Simulation summary

| Formula | Symmetry | Functional | Result |
|---|---|---|---|
| Ca2VWO6 | I4/m | r2SCAN+U | E(VB) − E(VB−1) in the spin channel of the valence-band maximum 0.01 eV |
| Y4CoBi | P21/c | r2SCAN | yttrium 4d density of states at the Fermi energy per eV per yttrium atom 0.42; cobalt 3d density of states at the Fermi energy per eV per cobalt atom 0.29; bismuth 6s density of states at the Fermi energy per eV per bismuth atom 0.006; bismuth 6p density of states at the Fermi energy per eV per bismuth atom 0.062 |